Simulation summary

RuSi(110) (P2$_1$3) contacted by TbHg(110) (Pm$\bar{3}$m) by r2SCAN+rVV10 with HSE06 band edges (remark: this method failed a lab check: a barrier's change between two metals on one substrate; 4f levels left out) => n-SBH 0.45 eV, p-SBH 0.24 eV
GeTe(110) (Fm$\bar{3}$m) contacted by Ag$_3$Sn(100) (Pmmn) by r2SCAN+rVV10 with HSE06 band edges (remark: this method failed a lab check: a barrier's change between two metals on one substrate) => n-SBH 0.24 eV, p-SBH 0.04 eV
Si(111) with an Y$_3$Si$_5$ overlayer, with Pd segregated at the interface by r2SCAN with HSE06 band edges (remark: this method failed its lab check) => n-SBH 0.19 eV, p-SBH 0.93 eV
V3Si on Si(110), with segregated Sr by r2SCAN with HSE06 band edges (remark: this method failed its lab check) => n-SBH 0.61 eV, p-SBH 0.51 eV
Si$_2$N$_2$O(010) (Cmc2$_1$) contacted by CoSi$_2$(111) (Fm$\bar{3}$m) by r2SCAN+rVV10 with HSE06 band edges (remark: this method failed a lab check: a barrier's change between two metals on one substrate) => n-SBH 3.83 eV, p-SBH 2.82 eV
SiC(110) (F$\bar{4}$3m) contacted by Fe$_3$C(010) (Pnma), fit 2 by r2SCAN+rVV10 with HSE06 band edges (remark: this method failed a lab check: a barrier's change between two metals on one substrate) => n-SBH 0.672 eV, p-SBH 1.55 eV
TiAl on O-terminated diamond(110) by r2SCAN with HSE06 band edges (remark: this method failed its lab check) => n-SBH 3.08 eV, p-SBH 2.22 eV
CaTiO$_3$(001) (Pnma) contacted by LaCuO$_3$(10$\bar{1}$4) (R$\bar{3}$c) by r2SCAN+rVV10 with HSE06 band edges (remark: this method failed a lab check: a barrier's change between two metals on one substrate) => n-SBH 2.16 eV, p-SBH 1.77 eV
Sc on ZnSe(001) by r2SCAN with HSE06 band edges (remark: this method failed a lab check: a barrier's change between two contacts on one III–V crystal; this method failed a lab check: a barrier's change between two nitrides or other such compounds on Si or Ge) => n-SBH 0.63 eV, p-SBH 1.66 eV
Pt(111) on an InTaO$_4$($\bar{1}$11) (wolframite structure) substrate by r2SCAN+rVV10 with HSE06 band edges => n-SBH 2.68 eV
SrSi on Si(111) by r2SCAN with HSE06 band edges => n-SBH 0.682 eV, p-SBH 0.437 eV
PtO$_2$(100) (Pnnm) contacted by RhTe(10$\bar{1}$0) (P6$_3$/mmc) by r2SCAN+rVV10 with HSE06 band edges (remark: this method failed a lab check: a barrier's change between two metals on one substrate) => n-SBH 0.969 eV, p-SBH 1.14 eV
Pnma CoB(210) on Fd-3m C(100) by r2SCAN+rVV10 with HSE06 band edges (remark: this method failed a lab check: a barrier's change between two metals on one substrate) => n-SBH 4.17 eV, p-SBH 1.13 eV
Co impurity at the Ni site of the NiGe(101)/Ge(111) heterointerface, areal density 1.79 × 10¹⁴ cm⁻² by HSE06 hybrid DFT (remark: an idealized interface; the same calculation in r2SCAN failed its lab check) => electron barrier height 0.49 eV, p-type SBH 0.26 eV
Si(110) with an In overlayer by r2SCAN with HSE06 band edges => n-SBH 0.713 eV, p-SBH 0.406 eV; vs measured: In on Si: Schottky barrier for electrons = 0.66 eV (n-type Si, electrochemically deposited polycrystalline metal, I-V)
Zn(0001)/1L-WSe$_2$ by r2SCAN+rVV10 with HSE06 band edges (remark: this method failed a lab check: a barrier's change between two contacts, against spectra) => n-SBH 0.767 eV, p-SBH 0.982 eV
AlN(11$\bar{2}$0) (P6$_3$mc) contacted by NdCd(110) (Pm$\bar{3}$m) by r2SCAN+rVV10 with HSE06 band edges (remark: this method failed a lab check: a barrier's change between two metals on one substrate; 4f levels left out) => n-SBH 2.59 eV, p-SBH 3.05 eV
Cu(111) on a Ta$_3$N$_5$(011) (pseudobrookite structure) substrate by r2SCAN+rVV10 with HSE06 band edges => n-SBH 0.11 eV
Sc5Si3 on Si(001), with segregated Zr by r2SCAN with HSE06 band edges (remark: this method failed its lab check) => n-SBH 0.16 eV, p-SBH 0.96 eV
Ba$_2$PdF$_6$(111) (Cmce) contacted by PtSi(011) (Pnma) by r2SCAN+rVV10 with HSE06 band edges (remark: this method failed a lab check: a barrier's change between two metals on one substrate) => n-SBH 1.31 eV, p-SBH 2.71 eV
TaPd3 on GaN(10-10) by r2SCAN with HSE06 band edges (remark: this method failed its lab check) => n-SBH 0.93 eV, p-SBH 2.22 eV
Ti$_5$Si$_3$(0001) contact on Si$_{0.5}$Ge$_{0.5}$(111) with C at the Ge or Si site of the interface, areal density 1.88 × 10¹⁴ cm⁻² by HSE06 hybrid DFT (remark: another sort of site lies lower; a lone dopant may differ; an idealized interface; the same calculation in r2SCAN failed its lab check) => electron barrier height 0.53 eV, p-type SBH 0.39 eV
TiAl(101) on a MgO(001) (rock salt structure) substrate by r2SCAN+rVV10 with HSE06 band edges => n-SBH 2.94 eV
SrSnO$_3$(010) (Pnma) contacted by Mo$_2$N(001) (I4$_1$/amd) by r2SCAN+rVV10 with HSE06 band edges (remark: this method failed a lab check: a barrier's change between two metals on one substrate) => n-SBH 0.302 eV, p-SBH 3.27 eV